First-principles data

Q: What does OFR2 give for silicon monosulfide (SiS) (Cmc21, no. 36) (+3% biaxial strain in the (010) plane)?
A: The electronic density of states near the Fermi level (within about 0.2 eV) is 0.031 states/eV per atom.

Q: What does r2SCAN give for Hf3NbZn12 (P4/mmm, no. 123)?
A: The density of electronic states at ε_F is 0.53 per eV per atom.